{"compound": "Ba5Bi3F", "space_group": "I4/mcm", "method": "r2SCAN+rVV10", "high-frequency edge of the phonon DOS [cm⁻¹]": 251, "zone-center wavenumber νLO of the highest longitudinal mode [cm⁻¹]": 249, "mean phonon frequency [cm⁻¹]": 85, "Debye temperature ΘD based on the mean phonon frequency ⟨ω⟩ [K]": 163, "width of the largest phonon bandgap [cm⁻¹]": 68, "vibrational zero-point energy [meV atom⁻¹]": 15.8}
{"compound": "HfZr2C3", "space_group": "P-3m1", "method": "DFT (r2SCAN)", "high-frequency edge of the phonon DOS [cm⁻¹]": 684, "mean phonon frequency [cm⁻¹]": 369, "Debye temperature ΘD based on the mean phonon frequency ⟨ω⟩ [K]": 708, "width of the largest phonon bandgap [cm⁻¹]": 96, "vibrational zero-point energy [meV atom⁻¹]": 68.7, "cV(298 K) [J/(g K)]": 0.284}
{"compound": "Bi2In4S9", "space_group": "P-3c1", "method": "DFT (r2SCAN)", "high-frequency edge of the phonon DOS [cm⁻¹]": 320, "mean phonon frequency [cm⁻¹]": 169, "Debye temperature ΘD based on the mean phonon frequency ⟨ω⟩ [K]": 324, "width of the largest phonon bandgap [cm⁻¹]": 0, "vibrational zero-point energy [meV atom⁻¹]": 31.4, "cV(298 K) [J/(g K)]": 0.300}
{"compound": "beta-wolfram", "method": "DFT (r2SCAN)", "high-frequency edge of the phonon DOS [cm⁻¹]": 248, "mean phonon frequency [cm⁻¹]": 156, "Debye temperature ΘD based on the mean phonon frequency ⟨ω⟩ [K]": 299, "width of the largest phonon bandgap [cm⁻¹]": 0, "vibrational zero-point energy [meV atom⁻¹]": 29.0, "cV(298 K) [J/(g K)]": 0.129, "measured": "W (bcc, Im-3m): Debye temperature = 315 K (calorimetric)"}